- Ba13Ta16O48 (space group Fm-3m), species: H2 O2: r2SCAN exothermicity of the H2 uptake reaction 0.52 eV per molecule, first-step gravimetric H2 capacity 0.07 %, exothermicity of the O2 uptake reaction 9.13 eV per molecule, first-step gravimetric O2 capacity 1.2 %